Computed values

At the r2SCAN level, NiPd6In5 (Immm) shows an average Bader volume per Ni atom of 12.9 Å³, an average Bader volume per Pd atom of 18.0 Å³ and an average Bader volume per In atom of 15.8 Å³.

According to r2SCAN, La6CN3F2 (C2/m) has an average Bader volume per La atom of 21.7 Å³, an average Bader volume per C atom of 20.1 Å³, an average Bader volume per N atom of 16.1 Å³ and an average Bader volume per F atom of 13.3 Å³.

At the r2SCAN level, RbGeSbO5 (Pna2_1) shows an average Bader volume per Rb atom of 26.1 Å³, an average Bader volume per Ge atom of 7.8 Å³, an average Bader volume per Sb atom of 8.8 Å³ and an average Bader volume per O atom of 15.7 Å³.

At the r2SCAN level, Na3Al(PO4)2 (C2/m) shows an average Bader volume per Na atom of 8.1 Å³, an average Bader volume per Al atom of 3.2 Å³, an average Bader volume per P atom of 2.7 Å³ and an average Bader volume per O atom of 14.7 Å³.